Bi₉Sb in No. 8 by r2SCAN+rVV10 => elastic modulus c46 -3.5 GPa
C₆H₄Cl₂N₂Ni in No. 62 by r2SCAN+rVV10 (remark: elastically unstable) => elastic modulus c44 -1.6 GPa, elastic modulus c55 6.3 GPa, elastic modulus c66 0.4 GPa
LaNiO₄ in No. 2 by r2SCAN+U => elastic modulus c44 37.9 GPa, elastic modulus c55 55.7 GPa, elastic modulus c66 61.2 GPa, elastic modulus c14 -11.9 GPa, elastic modulus c15 4.1 GPa, elastic modulus c16 -8.2 GPa
Al₃Au₂IrTi₂Hf in No. 38 by r²SCAN => elastic modulus c11 229 GPa, elastic modulus c12 126 GPa, elastic modulus c13 125 GPa, elastic modulus c22 231 GPa, elastic modulus c23 106 GPa, elastic modulus c33 223 GPa
Al₂GaB₂₈ in No. 1 by r²SCAN => elastic modulus c44 197 GPa, elastic modulus c55 198 GPa, elastic modulus c66 167 GPa, elastic modulus c14 -40.5 GPa, elastic modulus c15 -44.0 GPa, elastic modulus c16 -16.3 GPa
PtRh₄Sc₅ in No. 123 by r²SCAN => elastic modulus c11 202 GPa, elastic modulus c12 132 GPa, elastic modulus c13 121 GPa, elastic modulus c33 206 GPa, elastic modulus c44 56.0 GPa, elastic modulus c66 59.9 GPa
GdI₃O₉ in No. 14 by r²SCAN => elastic modulus c11 71.3 GPa, elastic modulus c12 28.3 GPa, elastic modulus c13 17.5 GPa, elastic modulus c22 53.9 GPa, elastic modulus c23 10.9 GPa, elastic modulus c33 82.5 GPa
Ba2SiSe3S in P21/m by r2SCAN+rVV10 => elastic modulus c11 48.6 GPa, elastic modulus c12 12.6 GPa, elastic modulus c13 26.3 GPa, elastic modulus c22 64.8 GPa, elastic modulus c23 20.0 GPa, elastic modulus c33 55.5 GPa
VNi2P3 in Pmc21 by r²SCAN => elastic modulus c44 95.1 GPa, elastic modulus c55 114 GPa, elastic modulus c66 99.9 GPa
Zn₅La₂Si₃ in No. 99 by r²SCAN => elastic modulus c11 154 GPa, elastic modulus c12 38.2 GPa, elastic modulus c13 65.2 GPa, elastic modulus c33 137 GPa, elastic modulus c44 67.7 GPa, elastic modulus c66 54.5 GPa
Al₈Co₄Mg in No. 139 by r²SCAN => elastic modulus c11 270 GPa, elastic modulus c12 75.2 GPa, elastic modulus c13 63.5 GPa, elastic modulus c33 255 GPa, elastic modulus c44 64.4 GPa, elastic modulus c66 77.6 GPa
AgTaO₅Se in No. 57 by r²SCAN => elastic modulus c44 49.2 GPa, elastic modulus c55 36.4 GPa, elastic modulus c66 15.8 GPa
AgB4O6F in C2 by r²SCAN => elastic modulus c11 140 GPa, elastic modulus c12 44.9 GPa, elastic modulus c13 13.7 GPa, elastic modulus c22 166 GPa, elastic modulus c23 12.4 GPa, elastic modulus c33 31.9 GPa
WZrCu₆S₈ in No. 216 by r²SCAN => elastic modulus c11 98.8 GPa, elastic modulus c12 14.7 GPa, elastic modulus c44 19.9 GPa
TaIrB3 in Cmcm by r²SCAN => elastic modulus c44 152 GPa, elastic modulus c55 155 GPa, elastic modulus c66 160 GPa
Sn₂MnY₆S₁₄ in No. 143 by r²SCAN => elastic modulus c15 -0.7 GPa
Ir₇Zr₃Si₄ in No. 12 by r²SCAN => elastic modulus c46 5.7 GPa
AuCu₄Ni in No. 12 by r²SCAN => elastic modulus c11 241 GPa, elastic modulus c12 157 GPa, elastic modulus c13 128 GPa, elastic modulus c22 201 GPa, elastic modulus c23 151 GPa, elastic modulus c33 220 GPa
C₆H₃OP in No. 62 by r2SCAN+rVV10 => elastic modulus c11 33.1 GPa, elastic modulus c12 3.2 GPa, elastic modulus c13 5.3 GPa, elastic modulus c22 18.7 GPa, elastic modulus c23 8.8 GPa, elastic modulus c33 14.9 GPa
FeTi₂B₂ in No. 65 by r²SCAN => elastic modulus c11 466 GPa, elastic modulus c12 35.8 GPa, elastic modulus c13 72.7 GPa, elastic modulus c22 451 GPa, elastic modulus c23 74.4 GPa, elastic modulus c33 349 GPa
LaMn4Si2 in Cmmm by r²SCAN => elastic modulus c44 80.6 GPa, elastic modulus c55 76.6 GPa, elastic modulus c66 82.2 GPa
Y4PSe2 in R-3m by r2SCAN+rVV10 => elastic modulus c11 136 GPa, elastic modulus c12 32.6 GPa, elastic modulus c13 50.6 GPa, elastic modulus c33 131 GPa, elastic modulus c44 53.0 GPa, elastic modulus c14 19.8 GPa
Al₄Cu₂Rh in No. 65 by r²SCAN => elastic modulus c11 229 GPa, elastic modulus c12 96.6 GPa, elastic modulus c13 96.7 GPa, elastic modulus c22 289 GPa, elastic modulus c23 70.2 GPa, elastic modulus c33 234 GPa
Al₄GaAu₃La₂ in No. 115 by r²SCAN => elastic modulus c11 167 GPa, elastic modulus c12 47.6 GPa, elastic modulus c13 78.3 GPa, elastic modulus c33 146 GPa, elastic modulus c44 50.1 GPa, elastic modulus c66 38.3 GPa